Calculated properties

With DFT (r2SCAN), we obtain for La₂RhGa₃ (No. 8) a C44 of 34.9 GPa, a C55 of 25.8 GPa, a C66 of 20.5 GPa, a C15 of -7.7 GPa, a C25 of 17.4 GPa and a C35 of -1.8 GPa.